DFT (PBEsol) predicts that AlBN₂ [P3m1, trigonal] has a cell volume (4 atoms) of 32.84 Å³ and a volume per atom of 8.211 Å³.
PET-OMat-S (machine-learned potential) predicts that Fe4InAl3 [Pmmm] has a cell volume of 102.7 Å³ and a number of formula units Z of 1.
DFT (PBEsol) gives FeIrPt₆ [I4/mmm, tetragonal] a cell volume of 232.5 Å³ and a number of formula units Z of 2.
DFT (PBEsol) predicts that Ni₆InSb [P4/mmm, tetragonal] has a cell volume of 99.42 Å³ and a number of atoms in the cell of 8.
DFT-LDA predicts that CuGe2Sn3O6 [P4mm] has a cell volume (Z = 1) of 177.8 Å³.
MACE-MPA-0 (machine-learned potential) predicts that Zr4AlC2Sb [P-6m2] has a cell volume (8 atoms) of 140.4 Å³.
OFR2 gives Ni₂InSn₂ [P3m1, trigonal] a cell volume of 89.06 Å³, a number of atoms in the cell of 5 and a volume per atom of 17.81 Å³.
r2SCAN meta-GGA gives MnAu₂ [I4/mmm, tetragonal] a cell volume (6 atoms) of 100.4 Å³.
r2SCAN+SOC predicts that Al₂Cu [C2/m, monoclinic] has a cell volume of 171.0 Å³ and a number of formula units Z of 4.
DFT (PBE) gives KCr₃O₈ [C2/m, monoclinic] a cell volume (Z = 2) of 377.5 Å³ and a volume per atom of 15.73 Å³.
MACE-MPA-0 (machine-learned potential) predicts that NaAg₄Bi₂ [R-3m, rhombohedral] has a cell volume (hexagonal axes) of 503.8 Å³, a number of atoms in the cell of 21 and a volume per atom of 23.99 Å³.
r2SCAN meta-GGA gives Cs₂PtAu₂ [I4/mmm, tetragonal] a cell volume of 374.2 Å³, a number of atoms in the cell of 10 and a volume per atom of 37.42 Å³.